Simulation summary

Formula & Symmetry & Method & Cell volume V [Å³] & Number of formula units Z & Volume per atom [Å³] \\
\hline
BaSr2CaO4 & Cmmm & DFT (LDA) & 263.2 & 2 & 16.45 \\